| crystal | space group | functional | remark | result | experiment |
|---|---|---|---|---|---|
| amorphous Zr35La13Te52 oxide | - | r2SCAN+rVV10 | a learned potential made the glass | volumetric mass density 5.469 g/cm^3; Young modulus 60.938 GPa; mean cation coordination number 5.234; average bond length 2.126 Å; per-atom formation energy -2.328 eV atom⁻¹ | - |
| Co8Pt | P-31m | DFT-r2SCAN | - | ρ_calc 10.76 g/cm^3; E_coh per atom 4.80 eV atom⁻¹; density of states at the Fermi level 0.89 per eV per atom | - |
| AlFe₂Ir₄Mg | #123 | DFT-r2SCAN | - | ρ_calc 14.08 g/cm^3; ΔE vs. competing phases -2 meV per atom; E_coh per atom 5.88 eV atom⁻¹; density of states at the Fermi level 0.15 per eV per atom | - |
| HHfO₄Sc | #14 | DFT-r2SCAN | - | ρ_calc 6.85 g/cm^3; E_coh per atom 6.65 eV atom⁻¹ | - |
| AgLa₃S₇Si | #173 | DFT-r2SCAN | - | ρ_calc 4.65 g/cm^3; ΔE vs. competing phases -32 meV per atom; E_coh per atom 5.20 eV atom⁻¹ | - |
| C₄H₁₂Br₄FeN | #216 | HSE06+D3 | - | ρ_calc 2.193 g/cm^3; average nearest-neighbor distance 1.391 Å; cell parameter a 11.08 Å; ⟨d⟩ from the N site to its 4 NNs 1.489 Å | - |
| CaO₆SnTe | #163 | r2SCAN+rVV10 | - | ρ_calc 5.32 g/cm^3; ΔE vs. competing phases -16 meV per atom; E_coh per atom 4.82 eV atom⁻¹ | - |
| RhSnSr₄ | #15 | DFT-r2SCAN | - | ρ_calc 4.38 g/cm^3 | - |
| CH₂P₄ | #1 | r2SCAN+D3(BJ) | - | ρ_calc 1.712 g/cm^3; average nearest-neighbor distance 1.549 Å; cell parameter a 4.111 Å; lattice parameter b 6.095 Å; lattice parameter c 6.120 Å; mean first-shell distance at the P site 1.942 Å | - |
| As₂GaIn₄N₃ | #12 | DFT-r2SCAN | - | ρ_calc 7.206 g/cm^3; average nearest-neighbor distance 2.276 Å; cell parameter a 10.68 Å; lattice parameter b 4.753 Å; lattice parameter c 8.212 Å; lattice parameter β (conventional cell) 127.1 degrees | - |
| Ba₂PtRhZn₆ | #225 | DFT-r2SCAN | - | ρ_calc 6.92 g/cm^3 | - |
| Ca₂La₂Li₁₂Te₃ | #166 | DFT-r2SCAN | - | ρ_calc 2.82 g/cm^3; ΔE vs. competing phases 61 meV per atom; E_coh per atom 2.53 eV atom⁻¹; density of states at the Fermi level 0.41 per eV per atom | - |
| As₁₉Ge₆Se₇₅ glass | - | r2SCAN+rVV10 | a learned potential made the glass | volumetric mass density 4.327 g/cm^3; Young modulus 14.268 GPa; average CN 2.313; average bond length 2.397 Å; per-atom formation energy -0.026 eV atom⁻¹ | - |
| Cr₂Cu₅Ga₃ | #11 | DFT-r2SCAN | - | ρ_calc 8.07 g/cm^3; ΔE vs. competing phases 20 meV per atom; E_coh per atom 3.58 eV atom⁻¹ | - |
| HoIr | #221 | DFT-r2SCAN | - | ρ_calc 15.3 g/cm^3 | - |
| B₁₂O₅₄RhS₁₁ | #1 | r2SCAN+rVV10 | - | ρ_calc 2.91 g/cm^3; ΔE vs. competing phases 41 meV per atom; E_coh per atom 5.16 eV atom⁻¹ | - |
| 57SiO₂–29GeO₂–14CaO glass (mol%) | - | r2SCAN+rVV10 | a learned potential made the glass | density d 2.93 g/cm^3 | - |
| KSrTiTaO6 | F-43m | DFT-r2SCAN | - | ρ_calc 6.07 g/cm^3; ΔE vs. competing phases 17 meV per atom; E_coh per atom 6.41 eV atom⁻¹ | - |
| mercury sulfide | #15 | DFT-r2SCAN | - | ρ_calc 7.58 g/cm^3; ΔE vs. competing phases 10 meV per atom; E_coh per atom 1.94 eV atom⁻¹ | HgS (phase not stated): cohesive energy 398.3 kJ/mol, or 2.064 eV per atom (enthalpy of atomisation at 298 K); HgS (α (cinnabar), P3121): density 8.187 g/cm³ |
| tungsten diselenide | #166 | r2SCAN+rVV10 | - | ρ_calc 9.250 g/cm^3; average nearest-neighbor distance 2.549 Å; cell parameter a 3.299 Å; lattice parameter c 19.53 Å; mean interatomic distance between tungsten and its 6 nearest neighbouring atoms 2.549 Å | WSe2 (P63/mmc): density 9.32 g/cm³ |
| K₂O₂Pd | #71 | DFT-r2SCAN | - | ρ_calc 4.47 g/cm^3; ΔE vs. competing phases -74 meV per atom; E_coh per atom 3.48 eV atom⁻¹ | density 4.44 g/cm³ (X-ray density, X-ray diffraction) |
| 78.8ZnO–21.2In₂O₃ glass (mol%) | - | r2SCAN+rVV10 | a learned potential made the glass | density d 6.18 g/cm^3 | - |
| amorphous Si76Al24 oxynitride with 57% N | - | r2SCAN+rVV10 | a learned potential made the glass | density d 2.90 g/cm^3 | - |
| 75ZrO₂–25Y₂O₃ glass (mol%) | - | r2SCAN+rVV10 | a learned potential made the glass | density d 5.39 g/cm^3 | - |